DFT results

We ran r2SCAN+U on monoclinic Sr₂VO₄ in P2₁/c, No. 14 (at 300 K) and found that its constant-volume heat capacity is 2.24 MJ/(m³ K).
We ran r2SCAN+U on orthorhombic Ca₂BiCrO₆ in Cmc2₁, No. 36 (at 600 K) and found that its constant-volume heat capacity is 2.66 MJ/(m³ K).
We ran r2SCAN meta-GGA on Nd2Cu(SO4)2(TeO3)2 in P-1 (at 300 K) and found that its constant-volume heat capacity is 2.09 MJ/(m³ K).
When hexagonal Ba₃Ta₆Si₄O₂₆ in P6̄2m, No. 189 (at 300 K) is calculated with r2SCAN meta-GGA, the constant-volume heat capacity is 2.14 MJ/(m³ K) and the third-order force as a percentage of the second-order force for classical thermal displacements is 14.